First-principles data

Within PBEsol, Ba2MnNiAs2N in P1 (spins parallel) is found to have a DOS within ~0.4 eV of EF of 0.494 states/eV per atom, a spin polarization near EF of 8.18 % and a maximum local spin moment of 1.246 μB.
Co7Cu in #225 was studied in PBEsol, where its DOS within ~0.4 eV of EF equals 1.164 states/eV per atom, its spin polarization near EF equals -65.45 % and its maximum local spin moment equals 1.654 μB.
Within r²SCAN+D3(BJ), Ca6PdSb2Au3 in #71 is found to have a DOS within ~0.4 eV of EF of 0.294 states/eV per atom and an alloy formation enthalpy from the Fm-3m parent compounds Ca2PdAu and Ca2SbAu of 10.35 meV atom⁻¹.
Neutral interstitial nitrogen (N_i) in Ba3LaO4 in #12 (32-atom supercell) was studied in OFR2, where its DOS within ~0.4 eV of EF equals 0.129 states/eV per atom.